First-principles data

SrAl2H2 in #164, holes | r²SCAN + SOC (remark: The undoped crystal's own electrons and holes change the coefficient by 10 μV/K or more up to 10²⁰ per cm³ at 300 K, up to 10²⁰ at 600 K and up to 10²⁰ at 900 K, and the second set's often at heavier doping and lower temperature too. Those values, of which some even have their sign reversed, hang on the overlap, and on giving electrons and holes the same relaxation time. r2SCAN can close a real gap. HSE06 gives these bands no gap) | 300 K Seebeck coefficient when doped to 1e+18 carriers per cubic centimeter: -18 μV/K | 300 K Seebeck coefficient when doped to 1e+19 carriers per cubic centimeter: -18 μV/K | 300 K Seebeck coefficient when doped to 1e+20 carriers per cubic centimeter: -14 μV/K | 300 K Seebeck coefficient when doped to 1e+21 carriers per cubic centimeter: 17 μV/K